Calculated properties

Calculations on LaFeGe2O7 in P3221 with r2SCAN+U yield a cell volume (Z = 6) of 915.4 Å³.
Calculations on Ag2CoSiTe4 in I-4 with PET-OMat-S (machine-learned potential) (remark: not the ground state) yield a cell volume (16 atoms) of 474.5 Å³ and a volume per atom of 29.66 Å³.
With CHGNet 0.3.0 (machine-learned potential), we obtain for A-type Y2O3 in P-3m1 a cell volume of 69.43 Å³ and a number of formula units Z of 1.
Calculations on matlockite-type bismuth oxychloride with r2SCAN+rVV10 yield a cell volume of 111.6 Å³ and a number of atoms in the cell of 6.
With r²SCAN, we obtain for Sr2Ta2O7 in Cmcm a cell volume of 616.9 Å³ and a number of atoms in the cell of 44.
Calculations on Ba4Sn3Ge9 in Cm with GGA-PBEsol yield a cell volume of 806.1 Å³ and a number of formula units Z of 2.
With r2SCAN+rVV10, we obtain for LiIn2PS2 in I-4m2 a cell volume of 281.0 Å³ and a number of atoms in the cell of 12.
With r2SCAN+rVV10, we obtain for copper(II) sulfide (CuS) in P42/mmc a cell volume (Z = 2) of 70.40 Å³.
Calculations on Ga5N2As3 in R3m with r²SCAN yield a cell volume (hexagonal axes) of 539.3 Å³ and a number of atoms in the cell of 30.
With r²SCAN, we obtain for Sc2GaTe in C2/m a cell volume of 386.9 Å³ and a number of atoms in the cell of 16.
With r²SCAN, we obtain for PtAgCuAl in P42/mmc a cell volume of 115.1 Å³ and a number of formula units Z of 2.
Calculations on In4ISe2S in Cm with MACE-MPA-0 (machine-learned potential) yield a cell volume of 512.8 Å³ and a number of atoms in the cell of 16.
Calculations on lead zirconate (PbZrO3) in Amm2 with r²SCAN yield a cell volume (Z = 2) of 146.8 Å³.
Calculations on CsBiF6 in R-3 with r²SCAN yield a cell volume (hexagonal axes) of 451.4 Å³ and a number of atoms in the cell of 24.
Calculations on SrNiGe in Pnma with GGA-PBE yield a cell volume of 275.6 Å³ and a number of atoms in the cell of 12.
With GGA-PBE, we obtain for TiOBr2 in P4/mmm a cell volume of 100.0 Å³ and a number of formula units Z of 1.
With r²SCAN, we obtain for U5Si2B4 in Immm a cell volume of 321.4 Å³, a number of atoms in the cell of 22 and a volume per atom of 14.61 Å³.
Calculations on β-K2SO4-type thallium selenate with r2SCANh yield a cell volume of 531.7 Å³ and a number of formula units Z of 4.
With r²SCAN, we obtain for CuGaBr4 in I-4 a cell volume of 357.5 Å³ and a number of atoms in the cell of 12.
With r²SCAN, we obtain for PbCo2F6 in P-31m a cell volume of 130.5 Å³ and a number of atoms in the cell of 9.
Calculations on VW2MoSi8 in P4/mmm with LDA yield a cell volume of 155.3 Å³ and a number of atoms in the cell of 12.
Calculations on cubic perovskite lead metastannate in Pm-3m with GGA-PBEsol yield a cell volume of 67.68 Å³ and a number of formula units Z of 1.
With rev-vdW-DF2, we obtain for Sb4P2TeS3 in Cm a cell volume (20 atoms) of 498.5 Å³ and a volume per atom of 24.92 Å³.
With optB88-vdW, we obtain for TaSi in Cmmm a cell volume (Z = 2) of 63.91 Å³.